Computed values

Q: What does Boltzmann equation in r²SCAN+U give for Mg4VO5 in R-3m (temperature: 300) (remark: without scattering by spins)?
A: The r2SCAN+U direction-averaged lattice thermal conductivity κ_L at 300 K is 27.3 W/m·K, the r2SCAN+U BTE phonon thermal conductivity κ_ph in the direction of poorest heat conduction at 300 K is 19.62 W/m·K and the κ_lat anisotropy ratio (max/min) at 300 K from BTE calculations using r2SCAN with a Hubbard U correction is 1.59.